First-principles data

Crystal  Symmetry  Case  Method  Result
Lu5FeAg4  P4/mmm  on the lattice of Sc5FeAg4  PBEsol+DMFT  largest lasting magnetic moment of any d shell in the paramagnetic regime 0.268 Bohr magnetons; largest equal-time local magnetic moment of any d shell 1.658 Bohr magnetons; quasiparticle mass enhancement 1.074
Ag1 In1 Mn2 S4  I-42m  -  DFT-r2SCAN  K/μ 3.69; speed of longitudinal sound waves 4.42 km s⁻¹; speed of sound (transverse waves) 1.97 km s⁻¹; average sound velocity 2.22 km s⁻¹; T_Debye 233 K; minimum lattice thermal conductivity 0.58 W m-1 K-1